Simulation summary

SiCCl₃F₃ [C2/m, No. 12] was studied in HSE, where its unit-cell volume equals 938.9 Å³, its number of formula units Z equals 4 and its volume per atom equals 29.34 Å³.
Within PET-OMat-S (machine-learned potential), the cobalt rhodium zinc boride Co₇RhZn₄B₄ [P1, No. 1] is found to have a unit-cell volume (16 atoms) of 166.5 Å³.
ZnCaSSe [P6₃mc, No. 186] was studied in vdW-DF-C09, where its unit-cell volume equals 214.4 Å³ and its number of formula units Z equals 2.
Within rev-vdW-DF2, the scandium gallium silicide Sc₃GaSi [Pm3̄m, No. 221] is found to have a unit-cell volume of 120.7 Å³ and a number of atoms in the cell of 5.
Within rev-vdW-DF2, the zirconium platinum selenide ZrPtSe₄ [P2₁/m, No. 11] is found to have a unit-cell volume (12 atoms) of 282.9 Å³.
the manganese copper fluoride MnCuF₆ [R3̄, No. 148] was studied in GGA-PBEsol (remark: not the ground state), where its unit-cell volume (hexagonal axes, 24 atoms) equals 280.1 Å³ and its volume per atom equals 11.67 Å³.
Within SevenNet-l3i5 (machine-learned potential), SiGe₃N₄O₂ [P1, No. 1] is found to have a unit-cell volume of 136.3 Å³ and a number of formula units Z of 1.
HfSc₂MgCa₂O₈ [P2₁/c, No. 14] was studied in r²SCAN, where its unit-cell volume equals 653.0 Å³ and its number of formula units Z equals 4.
Within r²SCAN+D3(BJ), Sb₂Se₂S [C2/m, No. 12] is found to have a unit-cell volume (10 atoms) of 260.1 Å³.
Si3Ge3N8 [Pm] was studied in GGA-PBEsol, where its unit-cell volume (14 atoms) equals 161.3 Å³.
Within GGA-PBE, wurtzite InSb is found to have a unit-cell volume (Z = 2) of 146.1 Å³ and a volume per atom of 36.52 Å³.
Ga₂SeTe₂ [Cc, No. 9] was studied in MACE-MPA-0 (machine-learned potential), where its unit-cell volume (Z = 4) equals 621.2 Å³ and its volume per atom equals 31.06 Å³.
Within r²SCAN+rVV10, the cesium tantalum sulfide CsTaS₃ [P6₃/mmc, No. 194] is found to have a unit-cell volume (10 atoms) of 270.4 Å³.
Sc₂S₂Te [Immm, No. 71] was studied in PET-MAD-S 1.6 (machine-learned potential), where its unit-cell volume equals 253.7 Å³, its number of atoms in the cell equals 10 and its volume per atom equals 25.37 Å³.
intermetallic Hf₃Fe₂CoPt₆ [C2/m, No. 12] was studied in GGA-PBEsol (remark: doubtful: it relaxed to a cell whose proportions differ from the given one's by over 8%), where its unit-cell volume equals 357.1 Å³ and its number of atoms in the cell equals 24.
Within GGA-PBEsol, intermetallic TaRuAl [Imma, No. 74] is found to have a unit-cell volume (12 atoms) of 180.1 Å³.
Within GGA-PBEsol, the potassium yttrium titanium oxide KYTi₂O₆ [Amm2, No. 38] is found to have a unit-cell volume of 232.5 Å³, a number of atoms in the cell of 20 and a volume per atom of 11.63 Å³.
Within GGA-PBE, Sm2Fe17C2 [C2/m] is found to have a unit-cell volume (Z = 2) of 536.3 Å³.
DySI [Pmmn, No. 59] was studied in PET-OMat-S+D3(BJ) (machine-learned potential) (remark: not the ground state), where its unit-cell volume (6 atoms) equals 198.1 Å³.
Within r²SCAN, intermetallic Ba₂PbBi₂ [Ibam, No. 72] is found to have a unit-cell volume of 871.1 Å³, a number of atoms in the cell of 20 and a volume per atom of 43.55 Å³.
Within GGA-PBEsol, the hafnium nitride HfN [P6₃/mmc, No. 194] is found to have a unit-cell volume of 45.54 Å³ and a number of formula units Z of 2.
Within r²SCAN, the palladium copper hydride Pd₄CuH₂ [Immm, No. 71] is found to have a unit-cell volume (14 atoms) of 154.4 Å³.
PtSTe [Cm, No. 8] was studied in LDA, where its unit-cell volume equals 400.2 Å³, its number of formula units Z equals 6 and its volume per atom equals 22.23 Å³.
Within PET-OMAD-S+D3(BJ) (machine-learned potential), Si2GeO6 [C222] is found to have a unit-cell volume (Z = 2) of 261.3 Å³ and a volume per atom of 14.52 Å³.